ScInO3 (R-3) | PBEsol, with HSE06's band energies | acoustic phonons' share of the electrons' resistance, to the nearest 5%: 0.00 % | momentum relaxation time of electrons: 43 fs | electron mobility from full matrix elements, along the best axis: 170 cm²/(V s) | size of the Seebeck coefficient with 10¹⁸ electrons per cm³, by that model: 340 μV/K | electrons' density-of-states mass on HSE06's bands: 0.44 mₑ | acoustic phonons' share of the holes' resistance, to the nearest 5%: 5 %